Computed values

ZrSnTe (P4/nmm), dilute Si impurity
functional: r2SCAN
remark: it replaces Sn; with a chemical potential of -0.2 eV for the replaced atom
ΔH_sol (elemental solute reference): -0.25 eV

FeIr₃ (Pm3̄m), dilute Sn impurity
functional: r2SCAN
remark: it replaces Ir; with a chemical potential of -0.03 eV for the replaced atom
ΔH_sol (elemental solute reference): 0.31 eV

In (I4/mmm), dilute P solute
functional: r2SCAN
remark: it replaces In
ΔH_sol (elemental solute reference): 0.93 eV
solution enthalpy at the solid solubility limit: 1.69 eV
solute misfit volume: -6.8 Å³ per solute atom

dhcp La, dilute Bi impurity
functional: r2SCAN
remark: it replaces La
ΔH_sol (elemental solute reference): -2.11 eV
solution enthalpy at the solid solubility limit: 0.64 eV
solute misfit volume: -21.8 Å³ per solute atom